Computed values

When KAu(IO3)4 (P1, triclinic) (300 K) is calculated with DFT (r2SCAN), the lattice thermal conductivity within one 100 nm grain (a) is 0.38 W/(m K), the lattice thermal conductivity within one 100 nm grain (b) is 0.70 W/(m K) and the lattice thermal conductivity within one 100 nm grain (c) is 0.96 W/(m K).
We ran DFT (r2SCAN) on Sc2Au2Ga (P4/mbm, tetragonal) and found that its absorption of a small sphere in water (400 to 700 nm) is 16 μm²/μm³ and its absorption of a small sphere in water (700 to 1350 nm) is 4.3 μm²/μm³.
We ran DFT (r2SCAN) on Y6Co2Ga (Immm, orthorhombic) and found that its largest spin moment within a sphere is 1.16 μB.
When O on Sb's site in ZnSiSb2 (I-42d) is calculated with hybrid DFT (HSE06), the transition level above valence band (+1/-1) is 0.60 eV, the transition level below conduction band (+1/-1) is 0.58 eV, the transition level above valence band (-1/-3) is 1.06 eV and the transition level below conduction band (-1/-3) is 0.11 eV.